DFT results

r2SCAN+rVV10 predicts that ordered W₀.₇₅Mo₀.₂₅S₂ in P6̄m2 has a volume of the unit cell of 217.3 Å³ and a number of atoms in the cell of 12.
r2SCAN+rVV10 gives RbK₂Na₂As₄ in C2/m a unit cell volume (18 atoms) of 536.9 Å³.
r²SCAN predicts that TaWIr₂ in Pmmm has a unit cell volume of 61.36 Å³, a number of atoms in the cell of 4 and a volume per atom of 15.34 Å³.
GGA-PBE predicts that rhodium metal in Fm3̄m has a cell volume of 56.59 Å³ and a number of atoms in the cell of 4.
EAM (force field) gives TaMo₅ in P1̄ a unit-cell volume of 95.64 Å³, a number of formula units Z of 1 and a volume per atom of 15.94 Å³.
rVV10 gives MoGeSi in I4mm a unit-cell volume (6 atoms) of 88.79 Å³ and a volume per atom of 14.80 Å³.
BEEF-vdW gives BaSnO₂ in Pmmn a volume of the conventional unit cell of 207.3 Å³ and a number of formula units Z of 2.
HSE predicts that ordered Sc₀.₇₅Ga₀.₂₅N in I4/mmm has a volume of the unit cell of 174.2 Å³ and a number of atoms in the cell of 16.
GGA-PBEsol predicts that ZrTa₃ in Fm3̄m has a volume of the conventional unit cell of 296.6 Å³ and a number of formula units Z of 4.
r²SCAN predicts that Tl₂ScInCl₆ in Fm3̄m has a cell volume of 1276 Å³ and a number of formula units Z of 4.
r²SCAN gives Nb3Ti2Mo4 in P-3m1 a cell volume V of 148.0 Å³ and a number of atoms in the cell of 9.
r2SCAN+rVV10 gives Pb₃S₂Se in I4/mmm a unit cell volume (Z = 2) of 326.2 Å³.
GGA-PBEsol predicts that Np₂Pd₂In in P4/mbm (remark: not the ground state) has a conventional cell volume of 212.5 Å³ and a number of formula units Z of 2.
r²SCAN predicts that CaSbAsO₆ in P3̄1m has a unit cell volume (Z = 2) of 225.2 Å³.
HSE gives YVNO in P4/mmm a unit cell volume (4 atoms) of 49.46 Å³ and a volume per atom of 12.36 Å³.
r2SCAN+D3(BJ) predicts that AlTaO4 in I41md has a conventional cell volume of 245.7 Å³ and a number of formula units Z of 4.